BaCu2SnSe4 (I222)
functional: r2SCAN+rVV10
unit cell volume (16 atoms): 427.2 Å³

CaGeVO4 (Pnma)
functional: r2SCAN+U
unit cell volume (28 atoms): 367.6 Å³

MgBaOS (P6$_3$mc, No. 186)
functional: DFT (PBEsol)
unit cell volume (8 atoms): 176.1 Å³

AgPd$_4$Sr$_2$Ge$_3$ (P-4m2, No. 115)
functional: r2SCAN meta-GGA
unit cell volume: 201.4 Å³
number of formula units Z: 1

Be3Se2S (C2/m)
functional: rev-vdW-DF2
unit cell volume (Z = 4): 420.5 Å³
volume per atom: 17.52 Å³

sodium hexafluoroniobate (Fm-3m, No. 225)
functional: DFT (PBE)
unit cell volume: 616.3 Å³
number of atoms in the cell: 32

In$_2$PtSr (Cmcm, No. 63)
functional: r2SCAN meta-GGA
unit cell volume: 393.1 Å³
number of formula units Z: 4

Cd$_2$AgK$_3$Cl$_9$ (P-3m1, No. 164)
functional: r2SCAN+rVV10
unit cell volume (Z = 1): 403.4 Å³
volume per atom: 26.89 Å³